Calculations on InAl₂N₃ (I4̄m2, no. 119) (-1.5% uniaxial strain along [110]) with DFT-PBEsol yield an energy relative to the unstrained cell of 1.256 meV/atom and a uniaxial stress, positive in tension of -2.094 GPa. Calculations on NiCu₆ (C2/m, no. 12) (+1.5% uniaxial strain along [010]) with SevenNet-l3i5 (machine-learned potential) yield an energy relative to the unstrained cell of 0.892 meV/atom and a uniaxial stress, positive in tension of 1.594 GPa.